Computed values

Formula	Symmetry	Theory	Result
Ca5MgS5Te	Cm, No. 8	SevenNet-l3i5 (machine-learned potential)	cell volume V (24 atoms) 578.0 Å³; volume per atom 24.08 Å³
CuMgBe2AlO5	R3m	DFT (r2SCAN)	cell volume V (hexagonal axes, 30 atoms) 261.6 Å³
CsPbCl3	Cmcm	r2SCAN+rVV10	cell volume V 655.8 Å³; number of atoms in the cell 20
Au8Ca3	Im-3m, No. 229	DFT (PBEsol)	cell volume V 961.4 Å³; number of formula units Z 4
RuIn3	P42/mnm	r2SCAN+rVV10	cell volume V 355.0 Å³; number of atoms in the cell 16; volume per atom 22.19 Å³
Ba2F7La	P2_1/c, No. 14	DFT (r2SCAN)	cell volume V (Z = 4) 658.4 Å³
Al5GeRu6	Cmmm, No. 65	DFT (PBEsol)	cell volume V (Z = 2) 317.6 Å³; volume per atom 13.23 Å³
Ba2SnZrO6	P4/mmm	AM05	cell volume V 145.7 Å³; number of formula units Z 1; volume per atom 14.57 Å³
Al3BN2P2	P-4m2	DFT (r2SCAN)	cell volume V (Z = 1) 103.0 Å³
hP12-tungsten diboride	P6_3/mmc, No. 194	DFT (r2SCAN)	cell volume V (Z = 4) 109.6 Å³
C5MoTa4	C2/m, No. 12	DFT (PBEsol)	cell volume V 216.5 Å³; number of atoms in the cell 20
C3Ca2	C2/m, No. 12	DFT (PBEsol)	cell volume V 142.2 Å³; number of formula units Z 2
As3Ga2In	P6_3mc, No. 186	GFN1-xTB (tight binding)	cell volume V 294.7 Å³; number of atoms in the cell 12
strontium hafnate (SrHfO3)	Pnma, No. 62	PET-OMat-S (machine-learned potential)	cell volume V (20 atoms) 277.2 Å³; volume per atom 13.86 Å³
lithium gallium telluride (LiGaTe2)	P-4m2, No. 115	DFT (PBEsol)	cell volume V (4 atoms) 116.3 Å³; volume per atom 29.08 Å³
Hf3Te	Pm-3m, No. 221	MACE-MPA-0 (machine-learned potential)	cell volume V 85.25 Å³; number of formula units Z 1; volume per atom 21.31 Å³
MgP2	I4_122, No. 98	HSEsol	cell volume V (12 atoms) 252.0 Å³
NiPt8	I4/mmm, No. 139	DFT (r2SCAN)	cell volume V 268.6 Å³; number of atoms in the cell 18
As2Ga2Hg	Cmmm, No. 65	PET-OMAD-S (machine-learned potential)	cell volume V 204.2 Å³; number of formula units Z 2
Ag4EuSb2	R-3m, No. 166	DFT (r2SCAN)	cell volume V (hexagonal axes) 478.0 Å³; number of atoms in the cell 21
MoN8WZn6	Pm, No. 6	MACE-MPA-0 (machine-learned potential)	cell volume V 200.9 Å³; number of formula units Z 1
purple plague (AuAl2)	Fm-3m, No. 225	rev-vdW-DF2	cell volume V (12 atoms) 219.6 Å³; volume per atom 18.30 Å³
CoFeSn	P6_3/mmc, No. 194	MACE-MPA-0 (machine-learned potential)	cell volume V (6 atoms) 86.17 Å³
Ag2As2Sr	I4/mmm, No. 139	MACE-MPA-0 (machine-learned potential)	cell volume V (Z = 2) 227.4 Å³